Calculated properties

We ran r2SCAN+DMFT at 600 K, paramagnetic on VB2O4 (C2/c) (double counting: following, bands: r2scan, kelvin: 600) and found that its gap of the paramagnet by DMFT is 3.5 eV, its paramagnet's largest lasting local moment along one axis by DMFT is 2.92 μB and its largest instantaneous local moment along one axis by DMFT is 2.99 μB.
When MgVO3 (Imma) (double counting: following, bands: r2scan, kelvin: 600) is calculated with r2SCAN+DMFT at 600 K, paramagnetic, the gap of the paramagnet by DMFT is 1.5 eV, the paramagnet's largest lasting local moment along one axis by DMFT is 1.01 μB and the largest instantaneous local moment along one axis by DMFT is 1.57 μB.
When AlVBO4 (Pnma) (double counting: following, bands: pbesol, kelvin: 600) is calculated with PBEsol+DMFT at 600 K, paramagnetic, the gap of the paramagnet by DMFT is 4.0 eV, the paramagnet's largest lasting local moment along one axis by DMFT is 2.96 μB and the largest instantaneous local moment along one axis by DMFT is 3.02 μB.